Crystal	Symmetry	System	Method	Remark	Result
AlP(100) covered by Cu₂ZnGeTe₄(001)	-	-	r²SCAN+rVV10	-	work of separation 1.24 J/m2; shortest interfacial contact distance 2.22 Å
BrInTe	P2₁/c	p-type carriers	r²SCAN+SOC	-	peak relaxation-time-normalized power factor at 300 K 3.8 ×10¹⁰ W/(m K² s); peak relaxation-time-normalized power factor at 600 K 9.9 ×10¹⁰ W/(m K² s); peak relaxation-time-normalized power factor at 900 K 16 ×10¹⁰ W/(m K² s)
Ba₂HfO₆Ti	P4mm	Nb-for-Ti substitution	hybrid DFT (HSE06)	further charges may be stable	ε(+/0) − Ev 3.52 eV; Ec − ε(+/0) 0.54 eV
Cd₃MgS₃Te	R3m	-	DFT (PBEsol)	-	volume per atom 26.3 Å3/atom
BiSbSe3	Pnma	-	r²SCAN+rVV10	-	one-dimensional r.m.s. amplitude of vibration of bismuth atoms at 0 K 0.039 Å; one-dimensional r.m.s. amplitude of vibration of antimony atoms at 0 K 0.044 Å; one-dimensional r.m.s. amplitude of vibration of selenium atoms at 0 K 0.047 Å
BaZrO₃(100) covered by Ni₃P(110)	-	-	r²SCAN+rVV10	this method failed a lab check: work of separation	work of separation 1.58 J/m2
perovskite NdO₃Ti (100) surface	-	terminated by 2 O over Nd	r²SCAN+U	-	O surface-atom displacement along the outward normal, referenced to the slab center -0.22 Å
GaAlSeS	-	sheet, two layers, parallel, Se over Se	PBEsol+D3(BJ)	-	interlayer binding energy of the bilayer 0.414 J/m2
HoNiSb(100) covered by HfN(100)	-	-	r²SCAN+rVV10	-	shortest interfacial contact distance 1.91 Å; dipole potential step across the interface -1.26 eV
GePb₃Se₄	R3m	-	r²SCAN+rVV10	-	calculated minimum direct band gap with spin-orbit coupling 0.27 eV
R-niobium pentoxide	-	-	DFT (r2SCAN)	no self-trapped carrier was found	self-trapping energy EST for electrons 0.00 eV; electron self-trapping energy at a metal or metalloid site 0.00 eV
GeZr₃	Pm3̄m	-	vdW-DF-C09	-	density of states within about 0.2 eV of the Fermi energy 1.161 states/eV per atom; average vF 3.507 10⁵ m/s
C₂₀H₁₄O₂	P1̄	S-for-O substitution, equilibrated with the crystal's decomposition phases	r²SCAN+rVV10 with HSE06 band edges	-	E_form (EF at midgap) 0.03 eV
Fe₇Ni₂	P3̄m1	-	DFT (r2SCAN)	-	bare Drude plasma energy 6.54 eV; minimum principal-axis bare plasma energy ħω_p,min 6.45 eV; energy of the lowest plasmon mode 7.04 eV; negative of the ratio of the real to the imaginary part of the permittivity at 633 nm 0.40; percentage of solar radiation absorbed by an opaque slab 34 %; luminous transmittance T_lum for a 10 nm thin film 24 %
Pr₂S₅U	Pnma	-	DFT (r2SCAN)	-	electron effective mass 0.80 m_0
HfSiO4	I41/amd	vacancy of Hf next to a vacancy of O	DFT (r2SCAN)	v_Hf(-4) may not be converged	binding energy Eb ((Vac_{Hf}-Vac_{O})²⁻ formed from Vac_{Hf}⁴⁻ + Vac_{O}²⁺, energy cost of separating the pair) 3.78 eV; binding energy Eb ((Vac_{Hf}-Vac_{O})³⁻ formed from Vac_{Hf}⁴⁻ + Vac_{O}⁺, energy cost of separating the pair) 2.65 eV
CdZn2(BO3)2	P1	-	r²SCAN shifted to the HSE06 gap	-	long-wavelength refractive index 1.75; ion-clamped dielectric constant 3.07; index of refraction at 589 nm 1.77; long-wavelength Δn 0.095; birefringence at 589 nm 0.101; reciprocal dispersive power 50
MgPo₂Zn	I4̄2d	-	r²SCAN+rVV10	-	Zn 3d PDOS per atom integrated over occupied states 10; centroid of the occupied Zn 3d PDOS (E_VBM = 0) -6.74 eV; Po 6p PDOS per atom integrated over occupied states 5.1; centroid of the occupied Po 6p PDOS (E_VBM = 0) -1.90 eV
LaNiAs	P63/mmc	-	DFT (r2SCAN)	-	La 5d PDOS per atom integrated over occupied states 2.1; La 4f PDOS per atom integrated over occupied states 0.2; La 4f-band center vs. EF (occupied states) -1.85 eV; Ni 3d PDOS per atom integrated over occupied states 8.9; Ni 3d-band center vs. EF (occupied states) -1.72 eV; As 4s PDOS per atom integrated over occupied states 1.5
Fe₄HfP₂	P4₂/mnm	-	r²SCAN+SOC	-	magnetocrystalline anisotropy constant 0.72 MJ/m³; magnetocrystalline energy 0.10 meV per magnetic atom; μ₀H_K 1.5 T; magnetic hardness parameter κ 0.79; theoretical maximum energy product 291 kJ/m³; spin-only magnetisation 1.21 T
HfPtSi	Pnma	conduction electrons	HSE06+SOC	-	peak relaxation-time-normalized power factor at 300 K 4.4 ×10¹⁰ W/(m K² s); peak relaxation-time-normalized power factor at 600 K 13 ×10¹⁰ W/(m K² s); peak relaxation-time-normalized power factor at 900 K 21 ×10¹⁰ W/(m K² s)
Ge₂NbSi₄Ta₂	Fmm2	-	DFT (r2SCAN)	-	density of states within about 0.2 eV of the Fermi energy 0.282 states/eV per atom; VRH shear modulus G 142.5 GPa; E_Hill 336.8 GPa; polycrystalline Poisson's ratio ν (Hill average) 0.182; longitudinal sound velocity vl (polycrystalline) 6.487 km s⁻¹; polycrystalline transverse sound velocity 4.045 km s⁻¹
CdSb₄Sn₂Zn	I4̄	conduction electrons	r²SCAN+SOC	The undoped crystal's own electrons and holes change the coefficient by 10 μV/K or more up to 10¹⁸ per cm³ at 300 K, up to 10¹⁹ at 600 K and up to 10¹⁹ at 900 K, and the second set's often at heavier doping and lower temperature too. Those values hang on the gap, and on giving electrons and holes the same relaxation time. r2SCAN usually makes a gap too narrow	highest power factor normalised by the relaxation time at 300 K with a Seebeck coefficient of magnitude no less than 100 microvolts per K 4.1 ×10¹⁰ W/(m K² s); highest power factor normalised by the relaxation time at 600 K with a Seebeck coefficient of magnitude no less than 100 microvolts per K 25 ×10¹⁰ W/(m K² s)
LaY3Ru	P-1	-	DFT (r2SCAN)	-	minimum La–Ru interatomic distance 2.55 Å; minimum Y–Ru interatomic distance 2.80 Å